Q: What does MACE-MPA-0 (machine-learned potential) give for NiAuCuIn in P42/mmc, No. 131?
A: The bulk modulus B_0 is 131 GPa.

Task: estimate the vdW-DF3-opt2 result for rutile-type iron(II) fluoride.
Answer: bulk modulus B_0 104 GPa
As measured, FeF2 (P42/mnm) has a bulk modulus of 101 GPa (rutile, ultrasonic).

Q: What does r²SCAN give for Ti5Co4In in P4/mmm, No. 123?
A: The bulk modulus B_0 is 137 GPa.

Task: estimate the r²SCAN result for HfCu4Zn in F-43m, No. 216.
Answer: bulk modulus B_0 154 GPa

Task: estimate the r²SCAN result for ScCuGe in Pnma.
Answer: bulk modulus B_0 114 GPa

Task: estimate the r2SCAN+rVV10 result for InGeTe3 in R-3, No. 148.
Answer: bulk modulus B_0 27 GPa

Task: estimate the r2SCAN+rVV10 result for Sr2BiInSe5 in Cmc21, No. 36.
Answer: bulk modulus B_0 44 GPa

Q: What does r²SCAN give for Ni2H in P-3m1, No. 164?
A: The bulk modulus B_0 is 212 GPa.

Q: What does r²SCAN give for Mn10FeGe9N20 in I-4, No. 82?
A: The bulk modulus B_0 is 165 GPa.

Q: What does PBEsol give for Y3Cu4Si4 in Immm?
A: The bulk modulus B_0 is 119 GPa.

Task: estimate the r2SCAN+U result for Nb3V3O8 in Cm, No. 8.
Answer: bulk modulus B_0 161 GPa

Q: What does PBEsol give for Ag3VS2Te2 in Cmm2, No. 35?
A: The bulk modulus B_0 is 28 GPa.

Q: What does r²SCAN give for FeAl2 in Fddd, No. 70?
A: The bulk modulus B_0 is 116 GPa.

Task: estimate the r²SCAN result for MgHfPdCu in F-43m, No. 216.
Answer: bulk modulus B_0 127 GPa

Task: estimate the r²SCAN result for SrB2O4 in Pbcn.
Answer: bulk modulus B_0 76 GPa

Q: What does r2SCAN+rVV10 give for Cu2InTe2S in Cc, No. 9?
A: The bulk modulus B_0 is 62 GPa.

Task: estimate the r²SCAN result for Ti2In in I4/mmm, No. 139.
Answer: bulk modulus B_0 106 GPa

Q: What does r²SCAN give for Sc3Ga3Al2 in Cmcm, No. 63?
A: The bulk modulus B_0 is 89 GPa.

Q: What does PBEsol give for TaMoCo5Ru in P4/mmm, No. 123?
A: The bulk modulus B_0 is 287 GPa.

Task: estimate the r²SCAN result for MgCoCuSn in F-43m.
Answer: bulk modulus B_0 88 GPa

Q: What does r²SCAN give for Ta2Pt in Fmmm?
A: The bulk modulus B_0 is 240 GPa.

Q: What does r²SCAN give for Ba2CaB2S6 in C2/m, No. 12?
A: The bulk modulus B_0 is 42 GPa.

Task: estimate the r²SCAN result for strontium lutetium oxide (SrLu2O4) in Cmcm, No. 63.
Answer: bulk modulus B_0 139 GPa

Q: What does r2SCAN+rVV10 give for PdMo(NH3)4O4 in I41/amd, No. 141?
A: The bulk modulus B_0 is 33 GPa.

Task: estimate the r²SCAN result for SrSn5 in Immm, No. 71.
Answer: bulk modulus B_0 43 GPa

Q: What does r²SCAN give for EuNi2Si2 in I4/mmm?
A: The bulk modulus B_0 is 113 GPa.

Q: What does r2SCAN+U give for KFeMo2O8 in P-3m1, No. 164?
A: The bulk modulus B_0 is 40 GPa.

Task: estimate the r²SCAN result for InGaTe in Imma, No. 74.
Answer: bulk modulus B_0 29 GPa

Q: What does r2SCAN+rVV10 give for Ba2Zn2P3 in C2/m, No. 12?
A: The bulk modulus B_0 is 54 GPa.

Q: What does r²SCAN give for KTlSe3 in Cmc21, No. 36?
A: The bulk modulus B_0 is 20 GPa.

Q: What does r2SCAN+rVV10 give for C4H4N2S2 in P21/c, No. 14?
A: The bulk modulus B_0 is 14 GPa.

Task: estimate the PET-OMat-S (machine-learned potential) result for WCoNi2Si5 in Imm2, No. 44.
Answer: bulk modulus B_0 161 GPa